Calculations on hole transport in K₂CuCl₃ in Pnma with r2SCAN + spin-orbit coupling (remark: The holes are so heavy that they may hop rather than move in bands, which the calculation assumes) yield a highest power factor normalised by the relaxation time at room temperature of 12 ×10¹⁰ W/(m K² s), a highest power factor normalised by the relaxation time at 600 K of 17 ×10¹⁰ W/(m K² s) and a highest power factor normalised by the relaxation time at 900 K of 19 ×10¹⁰ W/(m K² s).
With r2SCAN meta-GGA, we obtain for ZrTiN2 in I41/amd a DOS at the Fermi level of 0.41 per eV per atom.
With r2SCAN meta-GGA, we obtain for ScGaAl₂O₆ in Cm a magnetization M of 0.00 μ_B/atom.
Calculations on CaMg₂Ga₂N₄ in P4₂/m with HSE06 hybrid DFT yield a magnetization M of 0.00 μ_B/atom.
Calculations on Ta₂FePt in P4/mmm with r2SCAN meta-GGA yield a formation enthalpy of -0.29 eV/atom.
Calculations on Ba₂MgB₆O₁₂ in R-3 (at 300 K) with r2SCAN meta-GGA yield a lattice thermal conductivity of 2.7 W/m-K, an isotopically pure lattice thermal conductivity of 2.7 W/m-K, a lattice thermal conductivity at a grain size of 100 nm of 2.0 W/m-K, a lattice thermal diffusivity of 1.2 mm²/s, a heat capacity at constant volume (Cv) of 2.16 MJ/(m³ K) and a heat-capacity-weighted phonon–phonon linewidth in per cent of frequency of 3.4.
Calculations on NbRuSi in P4/nmm with rMS-RPBEl yield a density of states within about 0.2 eV of the Fermi energy of 0.713 states/eV per atom.
With r2SCAN meta-GGA, we obtain for the 121Sb Mössbauer spectrum of Bi2MoSbO8 in Cmmm an isomer shift at Sb nuclei (InSb standard) of 6.58 mm/s, a Sb quadrupole interaction eQV_zz of -3.39 mm/s, a zz component of the Sb electric-field-gradient tensor in its principal axis system of 7.74 ×10²¹ V/m² and an asymmetry parameter of the electric field gradient at Sb of 0.76.
With HSE06 hybrid DFT, we obtain for PbSe₂ in I4/mcm a calculated VBM–CBM gap of 0.26 eV.
Calculations on a neutral Sc vacancy (site 2 of 3) in Sc5SiTe5 in P-1 (33-atom cell, from the pure elements) with DFT (PBEsol) yield a defect formation energy of 3.38 eV.
Calculations on Li on Mg's site in Mg6TiO8 in Fm-3m (in the growth that favours it most) with r2SCAN with HSE06 band edges (remark: further charges may be stable) yield an E_form at the VBM (q = 0) of 1.58 eV and an E_form at the VBM (q = -1) of 2.85 eV.
Calculations on Sr₂CuO₂(CO₃) in I4/m with HSE06 hybrid DFT yield a high-frequency dielectric constant ε∞ of 3.50, a refractive index (RI) of 1.87, a refractive index anisotropy (Δn) of 0.128, a sub-gap reflectivity R of 0.092 and an αe of 12.4 Å³ per formula unit.
Calculations on Li4Ge3SiO10 in P1 with r2SCAN meta-GGA yield an average volume per atom of 12.4 Å^3/atom.
With r2SCAN meta-GGA, we obtain for double perovskite Nd₂MgTiO₆ a phonon free energy at 50 K of 64 meV/atom, a phonon free energy at 100 K of 62 meV/atom, a phonon free energy at 200 K of 53 meV/atom, a phonon free energy at 298 K of 37 meV/atom, a phonon free energy at 600 K of -50 meV/atom and a phonon free energy at 1000 K of -220 meV/atom.
Calculations on MgCu2-type LaAl₂ with r2SCAN meta-GGA yield a formation enthalpy of -0.54 eV/atom. Experimentally, it has a formation enthalpy of -150.7 kJ/mol.
With HSE06 hybrid DFT, we obtain for the ordered Ta₀.₈Nb₀.₂Mo (110) surface in P4/mmm (9.0 Å film) a work function Φ of 4.68 eV.